Benchmark for alpha-Ti (P63/mmc)

### Heat capacity at 300 K
| source | value | notes |
|---|---|---|
| PET-OMAD-S (machine-learned potential) | 23.33 J/(K mol Ti) | calculated |
| r²SCAN | 24.1 J/(K mol Ti) | calculated |
| GGA-PBEsol | 24.31 J/(K mol Ti) | calculated |
| r²SCAN, quasi-harmonic to first order, at constant pressure, with the electrons' part, if any | 24.1 J/(K mol Ti) | calculated |
| lab | 24.9 J/(mol K) | heat capacity, alpha, hexagonal, 288 K, commercially pure |
| lab | 25.3 J/(mol K) | heat capacity |